r2SCAN+rVV10 gives NbPt2Se3 (P21/m) a Fermi-level density of states g(E_F) in the presence of SOC of 0.40 per eV per atom.
DFT-HSE06 gives a (010)-oriented surface of Cl4MgTl2 (C2/m, #12) (9.5 Å film) a surface ionisation energy of 7.22 eV.
DFT-r2SCAN predicts that Au2GeY (Cmcm, #63) has a number of 4p electrons per germanium atom in filled states of 3.3 and a centroid of the occupied Ge 4p PDOS (E_F = 0) of -3.40 eV.
DFT-r2SCAN predicts that Al5Co4Pt (P4/m, #83) has a mean density of states in a window of roughly ±0.2 eV centred on E_F of 0.338 states/eV per atom, a DOS spin polarization near E_F of 40.65 % and a largest atomic spin magnetic moment of 0.645 Bohr magnetons.
DFT-r2SCAN predicts that Cu5NiPt2 (Pbam, #55) has a Ni 3d projected DOS at the Fermi level (states/eV per Ni atom) of 1.19, a Pt 5d projected DOS at the Fermi level (states/eV per Pt atom) of 0.30 and a Cu 3d projected DOS at the Fermi level (states/eV per Cu atom) of 0.18.
DFT-r2SCAN gives HO6P2Rb (C2/c, #15) a ⟨q_Bader⟩(Rb) of 0.92 e, a ⟨q_Bader⟩(H) of 0.68 e, a ⟨q_Bader⟩(P) of 3.86 e and a ⟨q_Bader⟩(O) of -1.55 e.
r2SCAN+U gives T′-phase CuO4Sm2 a main component V_zz of the EFG tensor at Cu of -5.25 ×10²¹ V/m², a quadrupole asymmetry parameter for copper of 0.00, an abs(C_Q) for Cu of 27.9 MHz and a highest zero-field quadrupole resonance frequency of the Cu nuclei of 14.0 MHz.
DFT-r2SCAN predicts that Au4Nb5Pd (P4/mmm, #123) has an unscreened intraband plasma energy of 6.35 eV, a lowest principal unscreened plasma frequency of 4.80 eV, a lowest plasmon energy of 13.06 eV, a plasmonic quality factor −ε_1/ε_2 at 633 nm of 0.51, a solar absorptance α_s (opaque) of 33 % and a T_vis of a 10 nm film of 27 %.
DFT-r2SCAN predicts that Cu2GeMnS4 (I-42m, #121) has an electron effective mass of 0.51 m0.
r2SCAN+rVV10 predicts that BaBiPd2Sn (P21/m, #11) has a stiffness matrix element C44 of 16.9 GPa, a stiffness matrix element C55 of 26.5 GPa, a stiffness matrix element C66 of 16.1 GPa, a stiffness matrix element C15 of 3.1 GPa and a stiffness matrix element C25 of -8.5 GPa.
r2SCAN+rVV10 predicts that CaIr2Nb2 (I4/mmm, #139) has a ΔH_f of -0.50 eV per atom.
HSEsol gives CoHf2V3 (R-3m, #166) (-2% uniaxial strain along [11-20]) a cell volume per atom of 14.9 Å³ per atom.
DFT-PBEsol predicts that a neutral B interstitial (B(i)) in Al5SnSr5 (P-6m2, #187) (44-atom cell, from the pure elements) has a formation energy of 1.84 eV.
DFT-HSE06 gives BaLa2Te4 (Cmcm, #63) a calculated E_g of 1.30 eV.
DFT-PBEsol predicts that BaCo3Pb2 (P6/mmm, #191) has a K_0 of 90 GPa.
EAM (force field) gives Ag4Al5 (P-1, #2) a polycrystalline shear modulus in the Voigt-Reuss-Hill approximation of 29.34 GPa, a Hill-averaged Young's modulus of 80.52 GPa, a Voigt-Reuss-Hill Poisson ratio ν_VRH of 0.372, a longitudinal sound velocity v_l (polycrystalline) of 4.799 km s⁻¹, a transverse elastic wave velocity in the polycrystal of 2.165 km s⁻¹ and an elastic-constant Debye temperature T_D of 284.4 K.